First-principles data

Li5VCl8 (Cmmm); r²SCAN+U; maximum integrated spin magnetization within an atomic sphere 1.76 μ_B
V2Ru3Ir3 (P-6m2), gold replacing iridium, on 1 of 9 sublattice sites; DFT-HSE06; substitution energy 1.36 eV